When Pd3AgCu2 (P-3m1) is calculated with HSEsol+SOC, the unit cell volume is 83.57 Å³ and the number of formula units Z is 1.
When Tl4CdHgSi2Te8 (P-42m) is calculated with PBEsol, the unit cell volume (16 atoms) is 484.8 Å³.
We ran r2SCAN on strontium zinc tungstate (C2/m) and found that its unit cell volume (Z = 2) is 249.8 Å³ and its volume per atom is 12.49 Å³.
We ran mBEEF on Ti5CuNi2 (I4/mmm) and found that its unit cell volume is 227.1 Å³ and its number of formula units Z is 2.
We ran r2SCAN on NaRuO3 (Cmcm) and found that its unit cell volume is 220.2 Å³ and its number of formula units Z is 4.
We ran r²SCAN+rVV10 on Y5C18P4 (P321) and found that its unit cell volume (Z = 1) is 363.1 Å³.
We ran r²SCAN+D3(BJ)-ATM on calcium tellurate (P2/c) and found that its unit cell volume (Z = 2) is 156.4 Å³.
When KAgBr2 (P-3m1) is calculated with PBE, the unit cell volume is 121.8 Å³, the number of atoms in the cell is 4 and the volume per atom is 30.46 Å³.